crystal & theory & work of interfacial separation per unit area [J/m^2] & work of adhesion (capped at twice the metal surface energy) [J/m^2] & θ$_c$ [deg] & interfacial distance [angstrom] \\
\hline
Ag(001) on Ta-ended TaN(10−11) (tungsten carbide structure) & r²SCAN+rVV10 & 2.86 & 2.59 & 0 & 2.34 \\